| Compound | Symmetry | Method | Result |
|---|---|---|---|
| tetragonal GdNi9Ge4 | I4/mcm, tetragonal | PBE+U | cell volume V 738.6 Å³; number of atoms in the cell 56 |
| tetragonal FeCoPd | I4mm, tetragonal | PBE | cell volume V (Z = 2) 77.77 Å³; volume per atom 12.96 Å³ |
| tetragonal BaMgSi | P4/nmm, tetragonal | PBEsol | cell volume V 163.4 Å³; number of formula units Z 2 |
| monoclinic Ca2BiTaO6 | C2/m, monoclinic | MACE-MPA-0+D3(BJ) (machine-learned potential) | cell volume V (Z = 2) 281.6 Å³ |
| BaLuO2I | Cmcm | PBEsol | cell volume V (Z = 4) 477.7 Å³ |
| As2PTe3 | P-3m1 | r²SCAN+rVV10 | cell volume V (Z = 2) 307.5 Å³ |
| trigonal TlMgBiI6 | P312, trigonal | PBEsol | cell volume V (Z = 1) 375.2 Å³ |
| LaAlTa2O8 | Imm2 | PBEsol | cell volume V 313.1 Å³; number of atoms in the cell 24 |